First-principles data

Calculations on BaZnOSe (space group P3m1, trigonal) with r2SCAN yield a bandgap pressure coefficient αP of 56.9 meV/GPa, a calculated derivative of the band gap with respect to ln V of -3.18 eV, a calculated dE_g^dir/d ln V of -3.18 eV and an incompressibility K of 55.9 GPa.
Calculations on C₁₂H₁₀CoN₈ (space group P-1, triclinic) with r²SCAN+rVV10 yield a bandgap pressure coefficient αP of -23.7 meV/GPa, a calculated derivative of the band gap with respect to ln V of 0.35 eV, a calculated dE_g^dir/d ln V of 0.27 eV, a logarithmic derivative of the magnetic moment with respect to volume of -0.01 and an incompressibility K of 14.6 GPa.
With r²SCAN+rVV10, we obtain for BaYCuTe3 (space group Cmcm) a bandgap pressure coefficient αP of -48.0 meV/GPa, a calculated derivative of the band gap with respect to ln V of 2.00 eV, a calculated dE_g^dir/d ln V of 0.73 eV and an incompressibility K of 41.7 GPa.
Calculations on NaGdFeH₆ (space group F-43m, cubic) with r2SCAN yield a bandgap pressure coefficient αP of 12.6 meV/GPa, a calculated derivative of the band gap with respect to ln V of -0.92 eV, a calculated dE_g^dir/d ln V of -1.18 eV, a logarithmic derivative of the magnetic moment with respect to volume of 0.04 and an incompressibility K of 72.8 GPa.
With r2SCAN, we obtain for LaTiTaO₆ (space group C2, monoclinic) a bandgap pressure coefficient αP of 2.3 meV/GPa, a calculated derivative of the band gap with respect to ln V of -0.27 eV, a calculated dE_g^dir/d ln V of -0.58 eV and an incompressibility K of 118 GPa.
Calculations on Nd2Te4O11 (space group C2/c) with r2SCAN (remark: 4f levels left out) yield a bandgap pressure coefficient αP of -25.0 meV/GPa, a calculated derivative of the band gap with respect to ln V of 1.23 eV and an incompressibility K of 49.4 GPa.
Calculations on holmium orthoarsenate (space group I4₁/amd, tetragonal) with r2SCAN (remark: 4f levels left out) yield a bandgap pressure coefficient αP of 40.6 meV/GPa, a calculated derivative of the band gap with respect to ln V of -5.92 eV, a calculated dE_g^dir/d ln V of -5.92 eV and an incompressibility K of 146 GPa.
With r²SCAN+U, we obtain for Sr₃Fe₂IrO₉ (space group P-3m1, trigonal) a bandgap pressure coefficient αP of -7.6 meV/GPa, a calculated derivative of the band gap with respect to ln V of 1.20 eV, a calculated dE_g^dir/d ln V of 0.93 eV, a logarithmic derivative of the magnetic moment with respect to volume of 0.05 and an incompressibility K of 157 GPa.